Calculated properties

Calculations on Ba3SrFe2O9 in P-3m1 with r2SCAN+U yield a splitting between the top valence band and the next same-spin band of 0.00 eV.

With r2SCAN, we obtain for Gd5O4(SeO3)2Br3 in C2/m a splitting between the top valence band and the next same-spin band of 0.00 eV.